First-principles data

Crystal & Space group & Method & Result \\
\hline
MgVPd14 & P4/mmm & r2SCAN & vanadium 3d density of states at the Fermi energy per eV per vanadium atom 2.00; palladium 4d density of states at the Fermi energy per eV per palladium atom 1.00 \\
Mg5Rh2Au & Pbam & r2SCAN & electric field gradient V_zz at Rh 1.33 ×10²¹ V/m² \\